First-principles data

According to r2SCAN+rVV10, Pr2(C2O4)3·6H2O (P2_1/c, No. 14) has a formation enthalpy of -1.54 eV atom⁻¹. At the r²SCAN level, MgGa2TeO6 (C2/c) shows a formation enthalpy of -1.95 eV atom⁻¹. As measured, HfSiO4 (hafnon (zircon structure), I41/amd) has a formation enthalpy of -2050.6 kJ/mol (298 K, drop solution calorimetry). According to RPA@r2SCAN, hafnium silicate (HfSiO4) (I-4m2, No. 119) has a formation enthalpy of -3.13 eV atom⁻¹. According to r²SCAN, Hf4IrAs (P4/mcc, No. 124) has a formation enthalpy of -0.79 eV atom⁻¹.